DFT results

r²SCAN run on SrMgAu2Al in #119 finished: interband ε2 (3 eV) = 6.2, interband ε2 (5 eV) = 4.6
r²SCAN run on RhSi4As4 in #1 finished: interband ε2 (0.5 eV) = 34, interband ε2 (0.75 eV) = 17, interband ε2 (1 eV) = 10, interband ε2 (1.25 eV) = 7.0, interband ε2 (1.5 eV) = 5.1, interband ε2 (2 eV) = 3.9
r²SCAN run on La3Cu2In in #123 finished: interband ε2 (3 eV) = 9.3, interband ε2 (5 eV) = 7.2
r²SCAN run on RhGa3 in #136 finished: interband ε2 (3 eV) = 19, interband ε2 (5 eV) = 12
r²SCAN run on Y2RhCu2 in #12 finished: interband ε2 (3 eV) = 12, interband ε2 (5 eV) = 5.7
r²SCAN run on La2NiSi3 in Fmmm finished: interband ε2 (3 eV) = 14, interband ε2 (5 eV) = 9.5
r²SCAN run on RhAu6Zn12 in #166 finished: interband ε2 (3 eV) = 11, interband ε2 (5 eV) = 4.9
r²SCAN run on CaCu10In in #47 finished: interband ε2 (3 eV) = 7.8, interband ε2 (5 eV) = 4.4
r²SCAN run on TiCuSiP in #129 finished: interband ε2 (3 eV) = 17, interband ε2 (5 eV) = 14
r²SCAN run on ZrNiIn2 in #63 finished: interband ε2 (3 eV) = 14, interband ε2 (5 eV) = 11
r²SCAN run on YSbS in #129 finished: interband ε2 (0.5 eV) = 0.71, interband ε2 (0.75 eV) = 0.73, interband ε2 (1 eV) = 2.0, interband ε2 (1.25 eV) = 5.3, interband ε2 (1.5 eV) = 13, interband ε2 (2 eV) = 6.0
r²SCAN run on BaAu10Al2 in #69 finished: interband ε2 (0.5 eV) = 92, interband ε2 (0.75 eV) = 66, interband ε2 (1 eV) = 51, interband ε2 (1.25 eV) = 46, interband ε2 (1.5 eV) = 31, interband ε2 (2 eV) = 20
r²SCAN run on RhPd2In6 in #164 finished: interband ε2 (0.5 eV) = 41, interband ε2 (0.75 eV) = 26, interband ε2 (1 eV) = 22, interband ε2 (1.25 eV) = 11, interband ε2 (1.5 eV) = 7.8, interband ε2 (2 eV) = 8.3
r2SCAN+rVV10 run on Y2GeSe in R-3m finished: interband ε2 (0.5 eV) = 14, interband ε2 (0.75 eV) = 12, interband ε2 (1 eV) = 13, interband ε2 (1.25 eV) = 13, interband ε2 (1.5 eV) = 12, interband ε2 (2 eV) = 10
r²SCAN run on Ti3AuN in #63 finished: interband ε2 (3 eV) = 13, interband ε2 (5 eV) = 7.8
r²SCAN run on Sc4IrCu3 in R-3m finished: interband ε2 (3 eV) = 7.7, interband ε2 (5 eV) = 11
r²SCAN run on LaIr4Se8 in R-3m finished: interband ε2 (3 eV) = 11, interband ε2 (5 eV) = 7.8
r²SCAN run on Pt4Zn3In in #139 finished: interband ε2 (3 eV) = 11, interband ε2 (5 eV) = 6.8
r²SCAN run on zeta phase FeZn13 finished: interband ε2 (3 eV) = 22, interband ε2 (5 eV) = 3.9
r²SCAN run on CuInTiS3 in #63 finished: interband ε2 (3 eV) = 8.2, interband ε2 (5 eV) = 8.4
r2SCAN+rVV10 run on SrLaSeS in #160 finished: interband ε2 (0.5 eV) = 4.6, interband ε2 (0.75 eV) = 8.9, interband ε2 (1 eV) = 3.8, interband ε2 (1.25 eV) = 1.6, interband ε2 (1.5 eV) = 1.1, interband ε2 (2 eV) = 2.4
r²SCAN run on Mg4RuIrSn2 in P-6m2 finished: interband ε2 (0.5 eV) = 28, interband ε2 (0.75 eV) = 27, interband ε2 (1 eV) = 19, interband ε2 (1.25 eV) = 17, interband ε2 (1.5 eV) = 12, interband ε2 (2 eV) = 12
r²SCAN run on Ca2AuSn in #123 finished: interband ε2 (0.5 eV) = 14, interband ε2 (0.75 eV) = 36, interband ε2 (1 eV) = 55, interband ε2 (1.25 eV) = 32, interband ε2 (1.5 eV) = 19, interband ε2 (2 eV) = 8.9
r²SCAN run on Ni3Sn4 in C2/m finished: interband ε2 (3 eV) = 18, interband ε2 (5 eV) = 8.9